Ge₃S₂Se₂Te₂ in P3m1, #156 / r2SCAN+D3(BJ) / volume of the unit cell (9 atoms): 207.9 Å³
ZnNi₂F₆ in P4₂/mnm, #136 / r2SCAN+U / volume of the unit cell: 203.0 Å³ / number of atoms in the cell: 18
K₂Mo₂O₇ in P1̄, #2 / HSEsol / volume of the unit cell (22 atoms): 344.3 Å³
Ca₂NiPt₃Ge₄ in P4̄m2, #115 / DFT (r2SCAN) / volume of the unit cell: 182.5 Å³ / number of atoms in the cell: 10